Crystal	Symmetry	Functional	Remark	Result
intermetallic PdNi5	P-62m	LDA (VWN)	another spin order may be lower	total spin moment per formula unit 3.47 μB
Zn2AsBr	Pna21	r2SCAN+rVV10	-	total spin moment per formula unit 0.00 μB
intermetallic Mg2Au6Ga	P42/mnm	r2SCAN meta-GGA	-	magnetic moment 0.00 μB/formula unit
scandium cobalt boride Sc3Co5B2	P4/mbm	GGA-PBE	-	total magnetic moment 0.00 μB/formula unit
ScF2	P-3m1	r2SCAN+rVV10	the magnetic order is undecided	magnetic moment 0.00 μB per formula unit
vanadium arsenide V3As2	P4/m	r2SCAN meta-GGA	doubtful	total moment μ_tot 0.84 μB per formula unit
Cu2CdGeS4	P-42c	r2SCAN meta-GGA	-	total magnetic moment 0.00 μB per formula unit
BaIn2Te2	R-3m	rev-vdW-DF2	-	magnetic moment 0.00 μB/formula unit
SrAl2O(BO3)2	R32	PBE0	-	magnetic moment 0.00 μB per formula unit
sodium strontium aluminum phosphide NaSr2AlP3	C2/m	r2SCAN+rVV10	-	net magnetic moment 0.00 μB per formula unit
titanium bromide TiBr2	P-3m1	r2SCAN+rVV10	-	net moment 0.00 μB/formula unit
barium lead manganese oxide Ba2Pb2Mn3O10	Cmce	r2SCAN+U	the magnetic order is undecided	net magnetic moment 3.00 μB/formula unit
LiMg2Ni4AlO8	I4/mmm	r2SCAN+U	-	total magnetization per formula unit 0.00 μB
silver titanium niobium sulfide Ag2TiNbS4	P21/c	r2SCAN+rVV10	-	net moment per formula unit 0.00 μB
Li4NiTaO6	C2	r2SCAN+U	-	total magnetic moment 0.00 μB/formula unit
InPa(BO3)2	R-3	r2SCAN meta-GGA	-	magnetic moment per formula unit 0.00 μB
Mg2MnWO6	P21/c	AK13	other calculations of this phase find no net moment	magnetic moment per formula unit 5.00 μB
chromium tungsten molybdenum nitride Cr2WMoN4	Pmm2	WC	another spin order may be lower	magnetic moment 1.48 μB per formula unit
cubic Laves phase PrPt2	-	r2SCAN meta-GGA	4f moments left out	net magnetic moment 0.00 μB/formula unit
intermetallic ScNi3Zn9	C2/m	r2SCAN meta-GGA	-	total spin moment 0.00 μB/formula unit
copper scandium sulfide CuScS2	I-42d	r2SCANh	-	total spin moment 0.00 μB/formula unit
Li3FeN2	Ia-3	r2SCAN meta-GGA	-	net magnetic moment 0.00 μB/formula unit
YScSb2	R-3m	r2SCAN meta-GGA	-	total magnetic moment 0.00 μB per formula unit
TiV2S4Se2	P-3m1	HSE06 hybrid DFT	another spin order may be lower	magnetic moment per formula unit 2.02 μB